DFT results

Formula  Space group  Case  Method  Result
Y5Zn2Se2  Cmce  -  DFT (r2SCAN)  plasma energy ħω_p 1.55 eV; root-mean-square Fermi velocity 1.82 ×10⁵ m/s; ρ0λ product 40.4 ×10⁻¹⁶ Ω m²; minimum plasma frequency 1.51 eV; ωp,max 1.58 eV; ρλ product along the best axis 38.9 ×10⁻¹⁶ Ω m²
Ga2SiTe  I-42d  -  HSE06+D3  calculated smallest valence-to-conduction band separation at the same k-point 1.52 eV; ρ 4.92 g/cc; signed distance to the hull of all other phases (positive above) 37 meV per atom
MoO3 (molybdenum trioxide)  Pc  holes  HSE06 + spin-orbit coupling  Seebeck coefficient at 900 K and a carrier concentration of 1e+18 cm⁻³ 866 μV/K; Seebeck coefficient at 900 K and a carrier concentration of 1e+19 cm⁻³ 668 μV/K; Seebeck coefficient at 900 K and a carrier concentration of 1e+20 cm⁻³ 470 μV/K; Seebeck coefficient at 900 K and a carrier concentration of 1e+21 cm⁻³ 272 μV/K
MnO7P2Ra  P-1  -  r2SCAN+U  bulk elastic modulus 56 GPa